With r2SCAN, we obtain for Co1 Pd2 Sc4 in R-3m a field gradient Vzz (Co) of 1.07 ×10²¹ V/m², a field gradient's asymmetry (Co) of 0.20, a quadrupole coupling size (Co) of 10.9 MHz, a highest NQR line (Co) of 2.32 MHz, a field gradient Vzz (Pd) of -1.92 ×10²¹ V/m² and a field gradient's asymmetry (Pd) of 0.07.

Calculations on manganese monogermanide in P6/mmm with r2SCAN yield a field gradient Vzz (Mn) of -6.65 ×10²¹ V/m², a field gradient's asymmetry (Mn) of 0.80, a quadrupole coupling size (Mn) of 53.0 MHz and a highest NQR line (Mn) of 14.5 MHz.